First-principles data

Ta7Fe (Im-3m, No. 229); MS-B86bl; unit cell volume 268.9 Å³; number of atoms in the cell 16; volume per atom 16.81 Å³
Ba5Ta2O10 (C2); DFT (r2SCAN); unit cell volume (34 atoms) 557.6 Å³
SnP2S6 (R3, No. 146); OFR2; unit cell volume (hexagonal axes) 622.6 Å³; number of formula units Z 3
Al4GaP5 (Cm, No. 8); GFN1-xTB (tight binding); unit cell volume 432.4 Å³; number of formula units Z 2